Crystal; Symmetry; Theory; Result
C7H8O; P21, monoclinic; r²SCAN+rVV10; "C44 8.5 GPa; C55 4.7 GPa; C66 12.7 GPa; C15 0.0 GPa; C25 -2.9 GPa; C35 -1.4 GPa"
type-I clathrate Ba4Ga3Si20; -; r²SCAN; "C11 145 GPa; C12 46.9 GPa; C44 61.0 GPa"